First-principles data

formula, space group, functional, E_hull [meV/atom], density [g/cc]
CuGaAlO4, P4122, r2SCAN+U, 10, 5.46